When a (100)-oriented YPd₅Al₂ surface (space group I4/mmm) (6.1 Å thick layer) is calculated with PBEsol, the workfunction is 4.23 eV.
When HfTiPd₆ (space group P4/mmm) is calculated with r2SCAN, the unscreened plasma frequency is 2.13 eV, the vF,rms is 3.95 ×10⁵ m/s, the ρ0λ product is 49.8 ×10⁻¹⁶ Ω m², the smallest intraband plasma frequency is 1.82 eV, the Drude plasma energy (maximum over directions) is 2.27 eV and the ρλ along the most favorable axis is 40.7 ×10⁻¹⁶ Ω m².
We ran r2SCAN on the (11-20) surface of La3NiAlS7 (space group P63) (ending in half a plane of S over half a plane of Ni2Al2S2, half a plane of S and La) and found that its calculated surface band gap is 0.69 eV.
When Sc₂Rh₂Zn (space group C2/c) is calculated with r2SCAN, the E_f is -0.78 eV/atom.